Simulation summary

We ran Boltzmann equation in r²SCAN+rVV10 on the cesium thulium mercury sulfide CsTmHgS$_3$ in Cmcm, No. 63 and found that its r2SCAN BTE coherent share of κ$_{lat}$ at 300 K is 8.12 %, its κ$_L$,max/κ$_L$,min at 300 K (r2SCAN, BTE) is 3.44, its κ$_{lat}$ along the lowest-conductivity axis (T = 300 K, BTE, r²SCAN) is 0.59 W/m·K, its ⟨Γ/ω⟩ (phonon BTE, r2SCAN, 300 K) is 3.08 % and its direction-averaged lattice thermal conductivity κ$_L$ at 300 K from dispersion-corrected r2SCAN is 1.31 W/m·K.
When ordered MgSe$_{0.75}$S$_{0.25}$ in R3m, No. 160 is calculated with Boltzmann equation in r²SCAN, the r2SCAN BTE coherent share of κ$_{lat}$ at 300 K is 0.96 %, the κ$_L$,max/κ$_L$,min at 300 K (r2SCAN, BTE) is 1.48, the κ$_{lat}$ along the lowest-conductivity axis (T = 300 K, BTE, r²SCAN) is 12.91 W/m·K, the ⟨Γ/ω⟩ (phonon BTE, r2SCAN, 300 K) is 0.71 % and the r2SCAN direction-averaged lattice thermal conductivity κ$_L$ at 300 K is 17.1 W/m·K.
When α-ZnP2O6 in C2/c is calculated with Boltzmann equation in r²SCAN, the r2SCAN BTE coherent share of κ$_{lat}$ at 300 K is 9.34 %, the κ$_L$,max/κ$_L$,min at 300 K (r2SCAN, BTE) is 3.24, the κ$_{lat}$ along the lowest-conductivity axis (T = 300 K, BTE, r²SCAN) is 2.40 W/m·K, the ⟨Γ/ω⟩ (phonon BTE, r2SCAN, 300 K) is 2.37 % and the r2SCAN direction-averaged lattice thermal conductivity κ$_L$ at 300 K is 4.2 W/m·K.